Task: estimate the PBEsol result for YTiO3 in R-3c (remark: another spin order may be lower).
Answer: total spin moment 0.93 μB/formula unit

Q: What does r2SCAN give for monoclinic Zr7C2 in C2/m?
A: The total spin moment is 0.00 μB/formula unit.

Q: What does r²SCAN+rVV10 give for orthorhombic InTeCl in Pnnm?
A: The total spin moment is 0.00 μB/formula unit.

Q: What does rev-vdW-DF2 give for rhombohedral VHfTaS6 in R3 (remark: another spin order may be lower)?
A: The total spin moment is 1.84 μB/formula unit.

Task: estimate the PBE result for hexagonal SrCaSn in P-62m.
Answer: total spin moment 0.00 μB/formula unit

Task: estimate the r²SCAN+rVV10 result for CsSbSe4 in C2/c.
Answer: total spin moment 0.00 μB/formula unit

Q: What does PBE give for hexagonal HfNi3B4 in P63/m?
A: The total spin moment is 0.00 μB/formula unit.

Q: What does r²SCAN+rVV10 give for cubic Ta3Rh4In2Sb3 in P-43m?
A: The total spin moment is 0.00 μB/formula unit.

Q: What does rVV10 give for Am2AsP in P4/mmm (remark: another spin order may be lower)?
A: The total spin moment is 12.00 μB/formula unit.

Q: What does r²SCAN+rVV10 give for orthorhombic SrTa2N4 in Cmcm?
A: The total spin moment is 0.00 μB/formula unit.

Task: estimate the r²SCAN+rVV10 result for Sc5Ga2Bi2 in Cmce (remark: the magnetic order is undecided).
Answer: total spin moment 0.9 μB/formula unit

Q: What does PBE give for Ta2Mo3B4 in Immm?
A: The total spin moment is 0.00 μB/formula unit.

Q: What does PBE+rVV10L+U give for cubic V2InO4 in Fd-3m (remark: not the ground state)?
A: The total spin moment is 4.88 μB/formula unit.

Q: What does HSE06 give for cubic NpIn3 in Pm-3m?
A: The total spin moment is 0.00 μB/formula unit.

Q: What does r2SCAN give for tetragonal NaMn2AsSe in P4mm?
A: The total spin moment is 0.00 μB/formula unit.

Task: estimate the HSE12 result for V2CrIr9 in P4/mmm.
Answer: total spin moment 2.28 μB/formula unit

Q: What does r2SCAN give for rhombohedral Ba2Zr9C6Bi4 in R-3 (remark: the magnetic order is undecided)?
A: The total spin moment is 1.39 μB/formula unit.

Q: What does r2SCAN give for Ti4GaC3 MAX phase?
A: The total spin moment is 0.00 μB/formula unit.

Q: What does r²SCAN+D4 give for ikunolite (Bi4S3)?
A: The total spin moment is 0.00 μB/formula unit.

Q: What does r²SCAN+rVV10 give for MgSnSe3 in P42/mnm?
A: The total spin moment is 0.00 μB/formula unit.

Q: What does PBEsol+SOC give for tetragonal CrAg3 in I4/mmm?
A: The total spin moment is 0.00 μB/formula unit.

Task: estimate the r²SCAN+U result for rhombohedral AlVO3 in R-3 (remark: the magnetic order is undecided).
Answer: total spin moment 0.00 μB/formula unit

Task: estimate the r2SCAN result for KVTe2 in Cmcm (remark: the magnetic order is undecided).
Answer: total spin moment 2.07 μB/formula unit

Q: What does PBE+U give for rhombohedral Na3Ni3CrO8 in R-3m (remark: another spin order may be lower)?
A: The total spin moment is 5.00 μB/formula unit.